Q: What does r2SCAN+rVV10 give for K3Ba2NpS6 [C2/m]?
A: The energy above hull is 31 meV/atom, the cohesive energy is 4.41 eV/atom, the density is 3.81 g/cm³ and the formation energy with spin-orbit coupling is -1.865 eV/atom.

Q: What does r²SCAN give for LuZn3P3 [P63/mmc]?
A: The energy above hull is 0.0 meV/atom, the cohesive energy is 3.41 eV/atom and the density is 5.83 g/cm³.

Q: What does r2SCAN+U give for Sr<sub>3</sub>NiOs<sub>2</sub>O<sub>9</sub> [P-3m1]?
A: The energy above hull is 0.0 meV/atom, the density is 7.62 g/cm³ and the formation energy with spin-orbit coupling is -2.174 eV/atom.

Task: estimate the r2SCAN+rVV10 result for C7H10NO6P [P-1].
Answer: energy above hull 128 meV/atom, cohesive energy 4.86 eV/atom and density 1.74 g/cm³

Q: What does r²SCAN give for Rb<sub>3</sub>La<sub>3</sub>NpO<sub>8</sub> [R-3m]?
A: The energy above hull is 28 meV/atom, the cohesive energy is 5.71 eV/atom, the density is 5.56 g/cm³ and the formation energy with spin-orbit coupling is -2.973 eV/atom.

Task: estimate the r²SCAN result for KNaPtF<sub>6</sub> [P312].
Answer: energy above hull 20 meV/atom, cohesive energy 3.76 eV/atom, density 4.03 g/cm³ and formation energy with spin-orbit coupling -2.341 eV/atom

Task: estimate the r2SCAN+rVV10 result for Cs<sub>2</sub>TlInI<sub>6</sub> [R-3].
Answer: energy above hull 28 meV/atom, cohesive energy 2.64 eV/atom, density 4.89 g/cm³ and formation energy with spin-orbit coupling -1.089 eV/atom

Q: What does r²SCAN give for BaPu(AsO4)2 [C2/m]?
A: The energy above hull is 20 meV/atom, the cohesive energy is 5.12 eV/atom, the density is 5.52 g/cm³ and the formation energy with spin-orbit coupling is -2.324 eV/atom.

Task: estimate the r²SCAN result for RhSbO<sub>4</sub> [Pnc2].
Answer: energy above hull 20 meV/atom, cohesive energy 4.51 eV/atom, density 7.26 g/cm³ and formation energy with spin-orbit coupling -1.279 eV/atom

Q: What does r2SCAN+U give for Rb<sub>3</sub>CaV<sub>2</sub>F<sub>9</sub> [P-3m1]?
A: The energy above hull is 1 meV/atom and the density is 4.05 g/cm³.

Task: estimate the r²SCAN result for La<sub>6</sub>Ag<sub>2</sub>AuC [P2<sub>1</sub>/c].
Answer: energy above hull 59 meV/atom, cohesive energy 4.34 eV/atom, density 6.95 g/cm³ and formation energy with spin-orbit coupling -0.310 eV/atom

Q: What does r2SCAN+U give for Ag<sub>2</sub>MgMnO<sub>4</sub> [P2/m]?
A: The energy above hull is 0.0 meV/atom and the density is 6.29 g/cm³.